Calculated properties

Mn3Sn(PO4)4 in Pm / r2SCAN+U shifted to the HSE06 gap / static refractive index n(0) 1.98 / electronic dielectric constant 3.93 / 589 nm refractive index 1.71 / birefringence in the long-wavelength limit 0.341 / Δn(589 nm) 0.500 / direct-transition absorption onset at α = 1 × 10⁴ cm⁻¹ 1.47 eV
TlSn2Br5 in I4/mcm, no. 140 / r2SCAN+rVV10 shifted to the HSE06 gap / static refractive index n(0) 2.40 / electronic dielectric constant 5.74 / 589 nm refractive index 2.56 / birefringence in the long-wavelength limit 0.085 / Δn(589 nm) 0.132 / Abbe value 11
C8H7BaNO5 in P-1 / r2SCAN+rVV10 shifted to the HSE06 gap / static refractive index n(0) 1.80 / electronic dielectric constant 3.22 / 589 nm refractive index 1.85 / birefringence in the long-wavelength limit 0.374 / Δn(589 nm) 0.424 / Abbe value 20
C15H18BrNO4S in P2_1, no. 4 / r2SCAN+rVV10 shifted to the HSE06 gap / static refractive index n(0) 1.69 / electronic dielectric constant 2.86 / 589 nm refractive index 1.72 / birefringence in the long-wavelength limit 0.105 / Δn(589 nm) 0.119 / Abbe value 34
C2H9FeNO7P2 in P-1, no. 2 / r2SCAN+U+rVV10 shifted to the HSE06 gap / static refractive index n(0) 1.65 / electronic dielectric constant 2.72 / 589 nm refractive index 1.66 / birefringence in the long-wavelength limit 0.028 / Δn(589 nm) 0.030 / Abbe value 60
argyrodite Li6O(PO4)Br / r2SCAN shifted to the HSE06 gap / static refractive index n(0) 1.65 / electronic dielectric constant 2.72 / 589 nm refractive index 1.67 / Abbe value 58 / direct-transition absorption onset at α = 1 × 10⁴ cm⁻¹ 7.08 eV / theoretical offset of the absorption onset above the band gap 0.01 eV
CsCuF4 in I4/mcm, no. 140 / r2SCAN shifted to the HSE06 gap / static refractive index n(0) 1.54 / electronic dielectric constant 2.36 / 589 nm refractive index 1.56 / birefringence in the long-wavelength limit 0.104 / Δn(589 nm) 0.117 / Abbe value 29
HoICl2 in C2/m, no. 12 / r2SCAN+rVV10 shifted to the HSE06 gap / static refractive index n(0) 1.87 / electronic dielectric constant 3.50 / 589 nm refractive index 1.92 / birefringence in the long-wavelength limit 0.096 / Δn(589 nm) 0.113 / Abbe value 26